{"formula": "CsZnInTe3", "sg": "C2/c", "xc": "r2SCAN meta-GGA", "shear modulus [GPa]": 10, "Young's modulus [GPa]": 26}
{"formula": "RbTlS2", "sg": "R-3m", "xc": "r2SCAN+rVV10", "shear modulus [GPa]": 9, "Young's modulus [GPa]": 25}
{"formula": "GaV4S8", "sg": "F-43m", "xc": "GGA-PBEsol", "shear modulus [GPa]": 52, "Young's modulus [GPa]": 130}
{"formula": "AuCrTe2", "sg": "R-3m", "xc": "r2SCAN+rVV10", "shear modulus [GPa]": 15.6, "Young's modulus [GPa]": 42.9, "Poisson ratio": 0.37, "density [g/cm³]": 7.54, "hydrostatic bulk modulus [GPa]": 47.2, "universal anisotropy index": 9.0}
{"formula": "LaAgPb", "sg": "P63mc, hexagonal", "xc": "r2SCAN meta-GGA", "shear modulus [GPa]": 34.5, "Young's modulus [GPa]": 87.5, "Poisson ratio": 0.27, "density [g/cm³]": 9.10, "hydrostatic bulk modulus [GPa]": 61.1, "universal anisotropy index": 0.21}
{"formula": "RhPtGa", "sg": "Pnma, orthorhombic", "xc": "r2SCAN meta-GGA", "shear modulus [GPa]": 73.9, "Young's modulus [GPa]": 199, "Poisson ratio": 0.35, "density [g/cm³]": 14.2, "hydrostatic bulk modulus [GPa]": 219, "universal anisotropy index": 0.09}
{"formula": "La5Co2Ga", "sg": "I4/mcm, tetragonal", "xc": "r2SCAN meta-GGA", "shear modulus [GPa]": 10.7, "Young's modulus [GPa]": 29.7, "Poisson ratio": 0.38, "density [g/cm³]": 6.84, "hydrostatic bulk modulus [GPa]": 41.6, "universal anisotropy index": 0.19}
{"formula": "Nb3CuB3", "sg": "Cmcm, orthorhombic", "xc": "r2SCAN meta-GGA", "shear modulus [GPa]": 188, "Young's modulus [GPa]": 453}
{"formula": "InV3O8", "sg": "P1", "xc": "r2SCAN+U", "shear modulus [GPa]": 45, "Young's modulus [GPa]": 123}
{"formula": "YNiZnGa2", "sg": "I-4m2", "xc": "r2SCAN meta-GGA", "shear modulus [GPa]": 37.7, "Young's modulus [GPa]": 101, "Poisson ratio": 0.34, "density [g/cm³]": 6.89, "hydrostatic bulk modulus [GPa]": 103, "universal anisotropy index": 0.07}
{"formula": "Cu2Mo3Se4", "sg": "P-1, triclinic", "xc": "r2SCAN meta-GGA", "shear modulus [GPa]": 25.4, "Young's modulus [GPa]": 65.7, "Poisson ratio": 0.29, "density [g/cm³]": 6.87, "hydrostatic bulk modulus [GPa]": 46.1, "universal anisotropy index": 2.0}
{"formula": "C9H10HoN3O9", "sg": "P-1, triclinic", "xc": "r2SCAN+rVV10", "shear modulus [GPa]": 12.1, "Young's modulus [GPa]": 31.9, "Poisson ratio": 0.32, "density [g/cm³]": 2.51, "hydrostatic bulk modulus [GPa]": 23.0, "universal anisotropy index": 2.7}
{"formula": "SrSiN2", "sg": "P21/c", "xc": "r2SCAN meta-GGA", "shear modulus [GPa]": 38.7, "Young's modulus [GPa]": 104, "Poisson ratio": 0.34, "density [g/cm³]": 4.33, "hydrostatic bulk modulus [GPa]": 107, "universal anisotropy index": 2.6}
{"formula": "Cd2B2O5", "sg": "P-1", "xc": "r2SCAN meta-GGA", "shear modulus [GPa]": 33.0, "Young's modulus [GPa]": 90.0, "Poisson ratio": 0.36, "density [g/cm³]": 5.14, "hydrostatic bulk modulus [GPa]": 101, "universal anisotropy index": 1.6}
{"formula": "HfPt5Zn2", "sg": "I4/mmm", "xc": "r2SCAN meta-GGA", "shear modulus [GPa]": 85.8, "Young's modulus [GPa]": 228, "Poisson ratio": 0.33, "density [g/cm³]": 17.6, "hydrostatic bulk modulus [GPa]": 219, "universal anisotropy index": 0.64}
{"formula": "Ba3Rh4Ge16", "sg": "I4/mmm, tetragonal", "xc": "r2SCAN meta-GGA", "shear modulus [GPa]": 25.1, "Young's modulus [GPa]": 68.6, "Poisson ratio": 0.37, "density [g/cm³]": 6.89, "hydrostatic bulk modulus [GPa]": 85.8, "universal anisotropy index": 0.35}